DFT results

CaInGeH (P3m1)
functional: PET-MAD-S 1.6 (machine-learned potential)
unit cell volume (Z = 1): 81.30 Å³

rubidium potassium bismuth arsenide RbKBiAs (P212121)
functional: r2SCAN+rVV10
conventional cell volume (16 atoms): 597.9 Å³
volume per atom: 37.37 Å³

zirconium nickel silicide ZrNiSi (P-62m)
functional: PET-OMat-S (machine-learned potential)
cell volume V (Z = 3): 135.6 Å³
volume per atom: 15.06 Å³

Ti-Hf-Au compound TiHfAu (P-3m1)
functional: PBEsol
volume of the conventional unit cell: 105.8 Å³
number of atoms in the cell: 6
volume per atom: 17.64 Å³

defect chalcopyrite CdAl2Te4
functional: r2SCAN
unit cell volume (14 atoms): 462.7 Å³

niobium vanadium molybdenum carbide Nb2VMoC4 (R3m)
functional: PBEsol
volume of the conventional unit cell (hexagonal axes): 245.7 Å³
number of formula units Z: 3

SrCaSnPbTe4 (P2/m)
functional: HSE06
unit cell volume: 276.2 Å³
number of formula units Z: 1

indium gallium bismuth iodide InGaBiI (P63mc)
functional: PBE
unit-cell volume (Z = 2): 301.3 Å³

gallium aluminum nitride GaAl2N3 (I-4m2)
functional: PBEsol
conventional cell volume (Z = 2): 129.2 Å³

titanium phosphide (P-6m2)
functional: PBEsol
unit-cell volume: 30.66 Å³
number of formula units Z: 1

scandium zirconium nitride Sc2Zr3N4 (C2/m)
functional: r2SCAN
unit-cell volume (Z = 2): 238.1 Å³

BaSrTi2O6 (P4mm)
functional: SevenNet-0 (machine-learned potential)
unit cell volume (10 atoms): 129.6 Å³
volume per atom: 12.96 Å³

Cu (Fm-3m)
functional: RPBE
unit cell volume (4 atoms): 49.75 Å³

barium (Fm-3m)
functional: LAK
conventional cell volume: 278.1 Å³
number of atoms in the cell: 4

ScMnFeCoC (Pmmm)
functional: r2SCAN
remark: doubtful
unit cell volume: 58.23 Å³
number of formula units Z: 1

Zr-Ir-Ga compound Zr4IrGa (I422)
functional: r2SCAN
unit-cell volume (12 atoms): 240.6 Å³

BaSi2 (P63/mmc)
functional: PET-OMat-S (machine-learned potential)
cell volume: 153.8 Å³
number of formula units Z: 2

FeB-type TiSi (Pnma)
functional: SevenNet-l3i5 (machine-learned potential)
unit cell volume (Z = 4): 119.4 Å³

potassium copper phosphide K2CuP (Cmcm)
functional: HSE06
cell volume (16 atoms): 425.6 Å³
volume per atom: 26.60 Å³

Mo-Ir-Cu-Al compound MoIrCuAl6 (I4mm)
functional: r2SCAN
unit-cell volume (Z = 2): 306.2 Å³
volume per atom: 17.01 Å³

Ti3Cu4Zn2 (Cccm)
functional: r2SCAN
unit cell volume (36 atoms): 483.1 Å³

indium aluminum arsenide In5AlAs6 (Pm)
functional: r2SCAN
cell volume: 329.4 Å³
number of atoms in the cell: 12

GeCPb6 (Cmm2)
functional: r2SCAN
cell volume: 559.4 Å³
number of atoms in the cell: 16

magnesium zirconium titanium oxide Mg4ZrTiO8 (C2/m)
functional: rigid-ion Morse (force field)
unit cell volume: 322.7 Å³
number of formula units Z: 2